DFT results

When the 57Fe Mössbauer spectrum of Fe$_2$Se$_3$S (Pm) is calculated with r²SCAN, the site-averaged ⁵⁷Fe isomer shift δ$_{IS}$ referenced to bcc iron is 0.35 mm/s.